Simulation summary

BaZnSnS$_4$ (Fdd2) / r²SCAN+rVV10 with HSE06 band edges / p type limit above valence band: 0.81 eV / n type limit below conduction band: 0.64 eV
Hf$_3$Pd$_2$Zn$_4$ (C2/m) / r²SCAN / nearest neighbours (Zn–Zn): 2.53 Å / nearest neighbours (Pd–Zn): 2.59 Å / nearest neighbours (Hf–Hf): 2.86 Å
Cs$_3$K$_2$AgSb$_2$ (R$\bar{3}$m) / sX-LDA / computed band gap: 1.05 eV
ZrPt7Ge2 (I4/mmm) / r²SCAN / field gradient Vzz (Zr): -1.36 ×10²¹ V/m² / field gradient's asymmetry (Zr): 0.00 / quadrupole coupling size (Zr): 5.80 MHz / highest NQR line (Zr): 1.74 MHz / field gradient Vzz (Ge): 0.51 ×10²¹ V/m² / field gradient's asymmetry (Ge): 0.00
KAs$_4$O$_6$Cl (P6/mmm) / r²SCAN+rVV10 / electron effective mass: 1.20 m_e
AuCu3-type TmTl$_3$ / r²SCAN / reflectance (450 nm): 65 % / reflectance (550 nm): 73 % / reflectance (633 nm): 79 % / reflectance (650 nm): 79 %
K$_2$CdSiO$_4$ (Pca2$_1$) / TASK / computed excess of the least direct gap over the band gap in TASK: 0.08 eV
C14 Laves phase ScTc$_2$ (P6$_3$/mmc) / r²SCAN / interband ε2 (3 eV): 20 / interband ε2 (5 eV): 11
Si$_3$CGe$_2$ (I$\bar{4}$m2), uniaxially strained by -3.6% along [110] / PET-OMAD-S (machine-learned potential) / lowest optical phonon at the zone centre (negative if imaginary): 90.67 cm⁻¹
KBiSeTe (R3m), P substituting for Se, 1 in 7 / PBEsol (remark: doubtful: the moment doesn't fit the electron count, so bands are partly filled on this k-mesh) / net spin moment of the cell: 0.501 μB / largest spin moment on one atom: 0.122 μB
La$_5$Gd$_3$O$_{12}$ (P1), (001) surface plane, La$_3$GdO$_6$-terminated, with LaO$_2$ and La$_2$O beneath, from the bulk band edges / HSE06 / surface ionization energy: 5.25 eV
Nb2Ni3Ge (P63/mmc) / revTPSS / computed band gap: 0.00 eV